Calculated properties

Crystal, Space group, Method, Colour CIELAB (L*), Colour CIELAB (a*), Colour CIELAB (b*), Colour CIELAB (C*)
Ca2Pd8As, Amm2, r²SCAN, 82, -2, 5, 5
Zn2PtSr, "Cmcm, #63", r²SCAN, 82, 0.00, 10, 10
Ti3Zr2Si4, "P2_1/c, #14", r²SCAN, 75, 0.00, 4, 4
Zn3PtBa2Ge4, "P-4m2, #115", r²SCAN, 76, -3, -5, 6